Calculated properties

Ba2Pd5As4 [Fmmm]
functional: DFT (r2SCAN)
energy above the convex hull: 64 meV atom⁻¹
cohesive energy E_c: 4.02 eV per atom
DOS at the Fermi level: 0.38 per eV per atom
band value of the electronic specific heat coefficient: 10.0 mJ/(mol K²)
density: 7.71 g/cm³

Ga₃PdMg₄ [P4/mmm]
functional: DFT (r2SCAN)
energy above the convex hull: 63 meV atom⁻¹
cohesive energy E_c: 2.71 eV per atom
DOS at the Fermi level: 0.34 per eV per atom
band value of the electronic specific heat coefficient: 6.32 mJ/(mol K²)
density: 4.86 g/cm³

Ti4Sb2AsP [P-3m1]
functional: DFT (r2SCAN)
energy above the convex hull: 3 meV atom⁻¹
cohesive energy E_c: 4.69 eV per atom
DOS at the Fermi level: 0.36 per eV per atom
band value of the electronic specific heat coefficient: 6.88 mJ/(mol K²)
density: 6.05 g/cm³
spin-orbit-corrected formation energy per atom: -0.930 eV per atom

Ag₅Cu₂ [I4/mmm]
functional: DFT (r2SCAN)
energy above the convex hull: 45 meV atom⁻¹
cohesive energy E_c: 3.12 eV per atom
DOS at the Fermi level: 0.27 per eV per atom
band value of the electronic specific heat coefficient: 4.48 mJ/(mol K²)
density: 10.12 g/cm³

Cu₂Zr₉P₄ [P4/mbm]
functional: DFT (r2SCAN)
energy above the convex hull: 0.0 meV atom⁻¹
cohesive energy E_c: 5.85 eV per atom
DOS at the Fermi level: 0.80 per eV per atom
band value of the electronic specific heat coefficient: 28.2 mJ/(mol K²)
density: 6.57 g/cm³

Cs3Sc2US6 [C2/m]
functional: r2SCAN+rVV10
energy above the convex hull: 13 meV atom⁻¹
cohesive energy E_c: 4.85 eV per atom
DOS at the Fermi level: 0.16 per eV per atom
band value of the electronic specific heat coefficient: 4.4 mJ/(mol K²)
density: 4.69 g/cm³
spin-orbit-corrected formation energy per atom: -1.909 eV per atom

In₃AsS₂ [Immm]
functional: DFT (r2SCAN)
energy above the convex hull: 109 meV atom⁻¹
cohesive energy E_c: 3.15 eV per atom
DOS at the Fermi level: 0.25 per eV per atom
band value of the electronic specific heat coefficient: 3.60 mJ/(mol K²)
density: 5.96 g/cm³

WMo [P4/nmm]
functional: DFT (r2SCAN)
energy above the convex hull: 7 meV atom⁻¹
cohesive energy E_c: 6.80 eV per atom
DOS at the Fermi level: 0.47 per eV per atom
band value of the electronic specific heat coefficient: 2.22 mJ/(mol K²)
density: 14.73 g/cm³
spin-orbit-corrected formation energy per atom: 0.007 eV per atom

Mn₄Ti₅ [P3̄m1]
functional: DFT (r2SCAN)
energy above the convex hull: 10 meV atom⁻¹
cohesive energy E_c: 4.14 eV per atom
DOS at the Fermi level: 0.83 per eV per atom
band value of the electronic specific heat coefficient: 17.55 mJ/(mol K²)
density: 5.73 g/cm³

SnNi₉Ti₂ [P4/mmm]
functional: DFT (r2SCAN)
energy above the convex hull: 4 meV atom⁻¹
cohesive energy E_c: 4.89 eV per atom
DOS at the Fermi level: 0.16 per eV per atom
band value of the electronic specific heat coefficient: 4.6 mJ/(mol K²)
density: 8.74 g/cm³
spin-orbit-corrected formation energy per atom: -0.351 eV per atom

RhLa₂N₃ [Immm]
functional: DFT (r2SCAN)
energy above the convex hull: 0.0 meV atom⁻¹
cohesive energy E_c: 5.71 eV per atom
DOS at the Fermi level: 0.35 per eV per atom
band value of the electronic specific heat coefficient: 4.98 mJ/(mol K²)
density: 7.58 g/cm³

TaBa₂S₄ [I4/mmm]
functional: r2SCAN+rVV10
energy above the convex hull: 29 meV atom⁻¹
cohesive energy E_c: 5.53 eV per atom
DOS at the Fermi level: 0.28 per eV per atom
band value of the electronic specific heat coefficient: 4.55 mJ/(mol K²)
density: 5.39 g/cm³
spin-orbit-corrected formation energy per atom: -1.943 eV per atom

Ga₈Fe₄Sc [I4/mmm]
functional: DFT (r2SCAN)
energy above the convex hull: 38 meV atom⁻¹
cohesive energy E_c: 3.71 eV per atom
DOS at the Fermi level: 0.46 per eV per atom
band value of the electronic specific heat coefficient: 14.3 mJ/(mol K²)
density: 7.32 g/cm³

Ag₃TeS₄ [I4̄2m]
functional: r2SCAN+rVV10
energy above the convex hull: 143 meV atom⁻¹
cohesive energy E_c: 2.99 eV per atom
DOS at the Fermi level: 0.42 per eV per atom
band value of the electronic specific heat coefficient: 7.92 mJ/(mol K²)
density: 4.97 g/cm³
spin-orbit-corrected formation energy per atom: 0.060 eV per atom

Bi₂HfCa [R3m]
functional: r2SCAN+rVV10
energy above the convex hull: 55 meV atom⁻¹
cohesive energy E_c: 4.08 eV per atom
DOS at the Fermi level: 0.25 per eV per atom
band value of the electronic specific heat coefficient: 2.32 mJ/(mol K²)
density: 8.87 g/cm³
spin-orbit-corrected formation energy per atom: -0.569 eV per atom

GaZnFe₄C₂ [P6̄m2]
functional: DFT (r2SCAN)
energy above the convex hull: 191 meV atom⁻¹
cohesive energy E_c: 4.65 eV per atom
DOS at the Fermi level: 0.16 per eV per atom
band value of the electronic specific heat coefficient: 3.04 mJ/(mol K²)
density: 7.56 g/cm³

Ni₇Co [P6̄m2]
functional: DFT (r2SCAN)
energy above the convex hull: 46 meV atom⁻¹
cohesive energy E_c: 4.62 eV per atom
DOS at the Fermi level: 1.56 per eV per atom
band value of the electronic specific heat coefficient: 29.44 mJ/(mol K²)
density: 9.24 g/cm³

RhAcAsN [P4/nmm]
functional: DFT (r2SCAN)
energy above the convex hull: 0.0 meV atom⁻¹
cohesive energy E_c: 5.18 eV per atom
DOS at the Fermi level: 0.39 per eV per atom
band value of the electronic specific heat coefficient: 3.72 mJ/(mol K²)
density: 9.60 g/cm³
spin-orbit-corrected formation energy per atom: -1.016 eV per atom

MnAs₄ [C2/m]
functional: DFT (r2SCAN)
energy above the convex hull: 74 meV atom⁻¹
cohesive energy E_c: 3.05 eV per atom
DOS at the Fermi level: 0.35 per eV per atom
band value of the electronic specific heat coefficient: 4.10 mJ/(mol K²)
density: 5.47 g/cm³

La2Mg4RhIr [Amm2]
functional: DFT (r2SCAN)
energy above the convex hull: 5 meV atom⁻¹
cohesive energy E_c: 3.90 eV per atom
DOS at the Fermi level: 0.65 per eV per atom
band value of the electronic specific heat coefficient: 12.24 mJ/(mol K²)
density: 6.06 g/cm³
spin-orbit-corrected formation energy per atom: -0.480 eV per atom

Nb₂Sr₃O₇ [I4/mmm]
functional: DFT (r2SCAN)
energy above the convex hull: 12 meV atom⁻¹
cohesive energy E_c: 6.25 eV per atom
DOS at the Fermi level: 0.21 per eV per atom
band value of the electronic specific heat coefficient: 6.0 mJ/(mol K²)
density: 5.55 g/cm³

Cu₂RhMg₂ [R3̄m]
functional: DFT (r2SCAN)
energy above the convex hull: 98 meV atom⁻¹
cohesive energy E_c: 3.51 eV per atom
DOS at the Fermi level: 0.37 per eV per atom
band value of the electronic specific heat coefficient: 4.35 mJ/(mol K²)
density: 6.49 g/cm³

CuNiNb [Imm2]
functional: DFT (r2SCAN)
energy above the convex hull: 68 meV atom⁻¹
cohesive energy E_c: 5.07 eV per atom
DOS at the Fermi level: 0.53 per eV per atom
band value of the electronic specific heat coefficient: 3.75 mJ/(mol K²)
density: 9.02 g/cm³

In₆Cu₃Co [P3m1]
functional: DFT (r2SCAN)
energy above the convex hull: 71 meV atom⁻¹
cohesive energy E_c: 3.08 eV per atom
DOS at the Fermi level: 0.28 per eV per atom
band value of the electronic specific heat coefficient: 6.5 mJ/(mol K²)
density: 8.40 g/cm³